We ran r2SCAN meta-GGA on Li3Y3ZrSe8 (R-3m) and found that its cell volume V (hexagonal axes, Z = 3) is 1093 Å³. We ran MACE-MPA-0 (machine-learned potential) on TaNbC<sub>2</sub> (Cm, monoclinic) and found that its cell volume V is 187.6 Å³ and its number of formula units Z is 4. When Ta<sub>2</sub>NbVO<sub>10</sub> (P-4m2, tetragonal) is calculated with DFT (PBEsol), the cell volume V (Z = 1) is 190.5 Å³ and the volume per atom is 13.61 Å³. When LuBiO3 (R3c) is calculated with r2SCAN meta-GGA, the cell volume V (hexagonal axes) is 457.5 Å³ and the number of atoms in the cell is 30. When YAl<sub>3</sub>P<sub>4</sub> (Cm, monoclinic) is calculated with vdW-DF-C09, the cell volume V (Z = 2) is 370.0 Å³. When TiPt (P2<sub>1</sub>/m, monoclinic) is calculated with HSE06 hybrid DFT, the cell volume V (4 atoms) is 61.31 Å³. When Ba3Zn2Ge2 (Immm) is calculated with PET-MAD-S 1.6 (machine-learned potential), the cell volume V is 432.3 Å³, the number of atoms in the cell is 14 and the volume per atom is 30.88 Å³. When ordered GaTe<sub>0.25</sub>S<sub>0.75</sub> (Pm, monoclinic) is calculated with rev-vdW-DF2, the cell volume V (8 atoms) is 194.1 Å³. We ran r2SCAN meta-GGA on SbPbS<sub>2</sub> (P6<sub>3</sub>/mmc, hexagonal) and found that its cell volume V is 218.9 Å³, its number of formula units Z is 2 and its volume per atom is 27.37 Å³. We ran revPBE on NiWO4 (P2/c) and found that its cell volume V is 133.9 Å³, its number of atoms in the cell is 12 and its volume per atom is 11.15 Å³. We ran PET-OMat-S (machine-learned potential) on Ti<sub>3</sub>NbNi<sub>4</sub> (I4mm, tetragonal) and found that its cell volume V (16 atoms) is 221.0 Å³ and its volume per atom is 13.81 Å³. We ran r²SCAN+rVV10 on Ta<sub>3</sub>Sb<sub>4</sub> (C2/m, monoclinic) and found that its cell volume V (42 atoms) is 924.4 Å³.